r2SCAN+U predicts that Ca2MnSbO6 (P-1) (300 K) has an a-axis phonon thermal conductivity κ_ph of 5.2 W/(m·K), a κ_lat (b axis) of 4.9 W/(m·K) and a lattice thermal conductivity along [001] of 6.2 W/(m·K).
DFT-r2SCAN gives V2AlC MAX phase (P6_3/mmc) (600 K) (remark: metallic, and in good metals electrons carry most of the heat; by r2SCAN, their part is 40 W/(m K) at 300 K; the lattice part leaves out scattering by electrons, so may be too high) a κ_L of 33 W/(m·K), a monoisotopic lattice thermal conductivity of 33 W/(m·K), a κ_L at 100 nm grain size of 24 W/(m·K), a lattice heat diffusivity of 10 mm²/s, a volumetric specific heat at constant volume of 3.23 MJ/(m³ K) and a heat-capacity-weighted relative anharmonic linewidth (% of phonon frequency) of 0.66.
DFT-r2SCAN gives AgCuGaF6 (C2/c) (300 K) an a-axis phonon thermal conductivity κ_ph of 1.4 W/(m·K), a κ_lat (b axis) of 1.5 W/(m·K) and a lattice thermal conductivity along [001] of 0.73 W/(m·K).
r2SCAN+U predicts that BaCr2(P2O7)2 (P-1) (600 K) has an a-axis phonon thermal conductivity κ_ph of 2.5 W/(m·K), a κ_lat (b axis) of 2.4 W/(m·K) and a lattice thermal conductivity along [001] of 2.5 W/(m·K).
r2SCAN+rVV10 predicts that ZrGeSeS3 (Cmc2_1) (600 K) has an a-axis phonon thermal conductivity κ_ph of 10 W/(m·K), a κ_lat (b axis) of 0.77 W/(m·K) and a lattice thermal conductivity along [001] of 2.7 W/(m·K).
DFT-r2SCAN gives Al2O3 (C2/m) (at 600 K) an a-axis phonon thermal conductivity κ_ph of 13 W/(m·K), a κ_lat (b axis) of 15 W/(m·K) and a lattice thermal conductivity along [001] of 9.7 W/(m·K).
DFT-r2SCAN predicts that SrTeO3 (P21/c) (at 300 K) has a κ_L of 2.0 W/(m·K), a monoisotopic lattice thermal conductivity of 2.0 W/(m·K), a κ_L at 100 nm grain size of 1.6 W/(m·K), a lattice heat diffusivity of 1.0 mm²/s, a volumetric specific heat at constant volume of 1.97 MJ/(m³ K) and a heat-capacity-weighted relative anharmonic linewidth (% of phonon frequency) of 3.4.
DFT-r2SCAN predicts that ZnBeS2 (Cm) (at 600 K) has an a-axis phonon thermal conductivity κ_ph of 7.2 W/(m·K), a κ_lat (b axis) of 10 W/(m·K) and a lattice thermal conductivity along [001] of 7.3 W/(m·K).
DFT-r2SCAN gives AuCrSe4 (P2/m) (600 K) a κ_L of 5.5 W/(m·K), a monoisotopic lattice thermal conductivity of 5.6 W/(m·K), a κ_L at 100 nm grain size of 4.0 W/(m·K), a lattice heat diffusivity of 3.1 mm²/s, a volumetric specific heat at constant volume of 1.80 MJ/(m³ K) and a heat-capacity-weighted relative anharmonic linewidth (% of phonon frequency) of 1.7.
DFT-r2SCAN predicts that alpha-Gd2S3 (600 K) has a κ_L of 1.3 W/(m·K), a monoisotopic lattice thermal conductivity of 1.3 W/(m·K), a κ_L at 100 nm grain size of 1.1 W/(m·K), a lattice heat diffusivity of 0.72 mm²/s, a volumetric specific heat at constant volume of 1.83 MJ/(m³ K) and a heat-capacity-weighted relative anharmonic linewidth (% of phonon frequency) of 4.7.
DFT-r2SCAN predicts that Ca5Ga6O14 (Cmc21) (at 600 K) has an a-axis phonon thermal conductivity κ_ph of 1.6 W/(m·K), a κ_lat (b axis) of 1.5 W/(m·K) and a lattice thermal conductivity along [001] of 1.6 W/(m·K).
r2SCAN+rVV10 gives chalcopyrite ZnSiSb2 (600 K) a κ_L of 9.2 W/(m·K), a monoisotopic lattice thermal conductivity of 9.3 W/(m·K), a κ_L at 100 nm grain size of 4.0 W/(m·K), a lattice heat diffusivity of 6.1 mm²/s, a volumetric specific heat at constant volume of 1.50 MJ/(m³ K) and a heat-capacity-weighted relative anharmonic linewidth (% of phonon frequency) of 1.5.
DFT-r2SCAN gives IrF4 (Fdd2) (600 K) an a-axis phonon thermal conductivity κ_ph of 2.4 W/(m·K), a κ_lat (b axis) of 2.7 W/(m·K) and a lattice thermal conductivity along [001] of 1.2 W/(m·K).
DFT-r2SCAN predicts that CuGa5Se8 (P-42m) (600 K) has an a-axis phonon thermal conductivity κ_ph of 3.5 W/(m·K), a κ_lat (b axis) of 3.5 W/(m·K) and a lattice thermal conductivity along [001] of 2.3 W/(m·K).
DFT-r2SCAN gives BaZrSi2O7 (P2_1/c) (600 K) an a-axis phonon thermal conductivity κ_ph of 2.0 W/(m·K), a κ_lat (b axis) of 1.7 W/(m·K) and a lattice thermal conductivity along [001] of 2.0 W/(m·K).
r2SCAN+rVV10 predicts that AgSe2O5 (C2/c) (at 300 K) has an a-axis phonon thermal conductivity κ_ph of 1.8 W/(m·K), a κ_lat (b axis) of 2.3 W/(m·K) and a lattice thermal conductivity along [001] of 2.3 W/(m·K).
DFT-r2SCAN gives BaCrSe2F (P2_1/m) (300 K) a κ_L of 2.6 W/(m·K), a monoisotopic lattice thermal conductivity of 2.6 W/(m·K), a κ_L at 100 nm grain size of 1.9 W/(m·K), a lattice heat diffusivity of 1.5 mm²/s, a volumetric specific heat at constant volume of 1.68 MJ/(m³ K) and a heat-capacity-weighted relative anharmonic linewidth (% of phonon frequency) of 2.0.
DFT-r2SCAN gives Mg2ZnN2 (I4/mmm) (at 600 K) an a-axis phonon thermal conductivity κ_ph of 7.6 W/(m·K), a κ_lat (b axis) of 7.6 W/(m·K) and a lattice thermal conductivity along [001] of 9.8 W/(m·K).
DFT-r2SCAN predicts that TbB3O6 (Pbcn) (at 300 K) has a κ_L of 5.7 W/(m·K), a monoisotopic lattice thermal conductivity of 5.9 W/(m·K), a κ_L at 100 nm grain size of 4.4 W/(m·K), a lattice heat diffusivity of 2.4 mm²/s, a volumetric specific heat at constant volume of 2.39 MJ/(m³ K) and a heat-capacity-weighted relative anharmonic linewidth (% of phonon frequency) of 1.6.
DFT-r2SCAN gives Li2BaBe4O6 (P4/ncc) (at 600 K) an a-axis phonon thermal conductivity κ_ph of 3.1 W/(m·K), a κ_lat (b axis) of 3.1 W/(m·K) and a lattice thermal conductivity along [001] of 2.9 W/(m·K).
DFT-r2SCAN gives ordered Ba0.2Sr0.8O (C2/m) (300 K) a κ_L of 4.1 W/(m·K), a monoisotopic lattice thermal conductivity of 4.2 W/(m·K), a κ_L at 100 nm grain size of 2.8 W/(m·K), a lattice heat diffusivity of 2.0 mm²/s, a volumetric specific heat at constant volume of 2.09 MJ/(m³ K) and a heat-capacity-weighted relative anharmonic linewidth (% of phonon frequency) of 3.8.
DFT-r2SCAN gives TiSn2O6 (P4_2/mnm) (300 K) a κ_L of 19 W/(m·K), a monoisotopic lattice thermal conductivity of 19 W/(m·K), a κ_L at 100 nm grain size of 11 W/(m·K), a lattice heat diffusivity of 7.0 mm²/s, a volumetric specific heat at constant volume of 2.67 MJ/(m³ K) and a heat-capacity-weighted relative anharmonic linewidth (% of phonon frequency) of 1.4.
DFT-r2SCAN predicts that YSc2N3 (Immm) (300 K) has an a-axis phonon thermal conductivity κ_ph of 13 W/(m·K), a κ_lat (b axis) of 11 W/(m·K) and a lattice thermal conductivity along [001] of 9.5 W/(m·K).
DFT-r2SCAN gives Na2Ca3B5O8(SO4)2(OH)2Cl (C2/c) (at 300 K) a κ_lat (b axis) of 1.3 W/(m·K) and a lattice thermal conductivity along [001] of 1.1 W/(m·K).